DFT results

When MgTe (No. 216) is calculated with r2SCAN+rVV10, the vibrational entropy at 50 K is 13.6 J/(mol K), the vibrational entropy at 100 K is 30.8 J/(mol K), the vibrational entropy at 200 K is 57.6 J/(mol K), the vibrational entropy at 298 K is 75.6 J/(mol K), the vibrational entropy at 600 K is 109.2 J/(mol K) and the vibrational entropy at 1000 K is 134.6 J/(mol K). Experimentally, MgTe (phase not stated) has a standard entropy of 74.48 J/(mol K) (298.15 K).
When V3RuCN (C2) is calculated with PBEsol+DMFT, the electronic specific heat coefficient is 7.056 mJ/(mol K²).